Calculated properties

Formula	Method	Interfacial separation [angstrom]
Ta(110) on Zr-ended CaZrO3(010) (orthorhombic perovskite structure)	r2SCAN+rVV10	2.08
HfO2(210) (polar orthorhombic hafnia structure)/V(110) interface	r2SCAN+rVV10	1.38
HfO2(001) (baddeleyite structure)/Pt(111) interface	r2SCAN+rVV10	1.74
LaInO3(001) (orthorhombic perovskite structure)/Al(001) interface	r2SCAN+rVV10	1.17
AgMg(110) on CaF2(111) (fluorite structure)	r2SCAN+rVV10	2.09
Co(0001) on Ti-ended PbTiO3(100) (tetragonal perovskite structure)	r2SCAN+rVV10	1.88
MoO2(100) (tugarinovite structure)/Ir(111) interface	r2SCAN+rVV10	1.95
YTaO4(010) (M′-fergusonite structure)/Pb(111) interface	r2SCAN+rVV10	2.94
TiSi2(111) (C49 structure)/La(111) interface	r2SCAN+rVV10	1.90
ZrO2(110) (polar orthorhombic hafnia structure)/K(110) interface	r2SCAN+rVV10	2.07
Ir(001) on SnO2(110) (rutile structure)	r2SCAN+rVV10	1.59
VC(110) (rock salt structure)/Ba(110) interface	r2SCAN+rVV10	2.23
LaScO3(001) (orthorhombic perovskite structure)/Rh(111) interface	r2SCAN+rVV10	1.77
YF3(001) (β-YF3 structure)/Pd(001) interface	r2SCAN+rVV10	2.04
Ga2O3(100) (β-gallia structure)/Zn(0001) interface	r2SCAN+rVV10	2.79